Task: estimate the HSE result for Pb2CdBeS4 in P3m1 (on the lattice of Pb2CdBeSe4).
Answer: mean electron mass 0.88 electron masses

Task: estimate the r2SCAN+rVV10 result for Na2Y2NpS6 in C2/m.
Answer: mean electron mass 4.30 electron masses